crystal  space group  method  result
As<sub>2</sub>O<sub>3</sub>  P2<sub>1</sub>  HSE06+D3  unit cell volume (Z = 4) 315.8 Å³
ZnTaF<sub>6</sub>  P312  GGA-PBEsol  unit cell volume 103.7 Å³; number of atoms in the cell 8; volume per atom 12.96 Å³
In2SnSTe2  P3m1  GGA-PBEsol  unit cell volume 163.9 Å³; number of atoms in the cell 6
NaMoCl<sub>6</sub>  R-3  r²SCAN  unit cell volume (hexagonal axes, Z = 3) 611.3 Å³
NiZr<sub>4</sub>S<sub>8</sub>  C2/m  r²SCAN  unit cell volume 1111 Å³; number of formula units Z 4
La<sub>6</sub>InGa<sub>2</sub>  P-62m  r²SCAN  unit cell volume (9 atoms) 283.7 Å³; volume per atom 31.52 Å³
Sm<sub>3</sub>RhTe<sub>2</sub>  C2/m  r²SCAN  unit cell volume (Z = 4) 701.5 Å³
SnSi2C3  Cmc21  GGA-PBEsol  unit cell volume (Z = 4) 286.0 Å³